Formula, Space group, Method, "Electron mobility along the c axis of a tetragonal, trigonal or hexagonal crystal [cm2/V·s]"
RbRhTe2, P-3m1, "PBEsol, with HSE06's band energies", 200